Simulation summary

r²SCAN+rVV10 predicts that Hf₂CBrCl [No. 156] has an energy above hull (E_hull) of 3 meV/atom, a crystal binding energy relative to isolated atoms of 6.33 eV atom⁻¹, a DOS at the Fermi level of 0.21 per eV per atom, a band-structure Sommerfeld coefficient γ_band of 2.45 mJ/(mol K²), a crystal density of 8.67 g/cm3 and a formation enthalpy with spin-orbit coupling of -1.553 eV atom⁻¹.

r2SCAN meta-GGA gives RuPtAl2 [Fm-3m] an energy above hull (E_hull) of 36 meV/atom, a crystal binding energy relative to isolated atoms of 5.76 eV atom⁻¹, a DOS at the Fermi level of 0.26 per eV per atom, a band-structure Sommerfeld coefficient γ_band of 2.40 mJ/(mol K²), a crystal density of 10.73 g/cm3 and a formation enthalpy with spin-orbit coupling of -0.961 eV atom⁻¹.

r2SCAN meta-GGA predicts that Ir₂ZnIn₄ [No. 166] has an energy above hull (E_hull) of 74 meV/atom, a crystal binding energy relative to isolated atoms of 3.84 eV atom⁻¹, a DOS at the Fermi level of 0.43 per eV per atom, a band-structure Sommerfeld coefficient γ_band of 7.14 mJ/(mol K²), a crystal density of 9.93 g/cm3 and a formation enthalpy with spin-orbit coupling of -0.214 eV atom⁻¹.

r2SCAN meta-GGA predicts that TaNbCu₂Al₂ [No. 38] has an energy above hull (E_hull) of 37 meV/atom, a crystal binding energy relative to isolated atoms of 5.21 eV atom⁻¹, a DOS at the Fermi level of 0.45 per eV per atom, a band-structure Sommerfeld coefficient γ_band of 6.42 mJ/(mol K²), a crystal density of 8.72 g/cm3 and a formation enthalpy with spin-orbit coupling of -0.312 eV atom⁻¹.